Computed values

Crystal, Symmetry, Case, Functional, Remark, Lattice thermal conductivity within one 100 nm grain (a) [W/(m K)], Lattice thermal conductivity within one 100 nm grain (b) [W/(m K)], Lattice thermal conductivity within one 100 nm grain (c) [W/(m K)]
rhombohedral Zn3ScAlO6, R3m, at 600 K, r²SCAN, -, 8.9, 8.9, 2.7
Ac4O2S3F2, P-3m1, at 300 K, r²SCAN, -, 3.7, 3.7, 1.4
orthorhombic Ru2Ge3, Pbcn, at 600 K, r²SCAN, -, 1.4, 1.4, 1.5
orthorhombic FePS, Pmn2_1, at 300 K, r²SCAN, "metallic, and in good metals electrons carry most of the heat; the lattice part leaves out scattering by electrons, so may be too high", 26, 28, 25
LaMg2ZnP3, P63/mmc, at 300 K, r²SCAN, -, 6.6, 6.6, 1.6
orthorhombic rhodium vanadate, Cmcm, at 600 K, r²SCAN, -, 7.7, 7.4, 11
hexagonal ordered InSe0.75S0.25, P6_3mc, at 300 K, r2SCAN+rVV10, -, 6.1, 6.1, 0.38
orthorhombic TbPS, Pnma, at 600 K, r²SCAN, -, 2.7, 3.5, 1.3
orthorhombic Ca3AlP3, Cmce, at 300 K, r²SCAN, -, 1.9, 2.0, 2.1
double perovskite Sr2CoTeO6, -, at 600 K, r2SCAN+U, -, 1.5, 1.5, 1.4
rhombohedral AlGeSe, R-3m, at 300 K, r2SCAN+rVV10, -, 14, 14, 0.88
monoclinic lithium orthoantimonate, P2/c, at 300 K, r²SCAN, -, 2.9, 2.8, 3.9